Calculated properties

At the r²SCAN+rVV10 level, V2O5 (P21/c) shows a bulk modulus divided by modulus of rigidity of 1.69, a longitudinal elastic wave velocity (v$_l$) of 3.60 km s⁻¹, a shear wave velocity of 2.07 km s⁻¹, a mean sound speed of 2.30 km s⁻¹, a Debye temp. of 284 K and a minimum lattice thermal conductivity of 0.74 W/mK.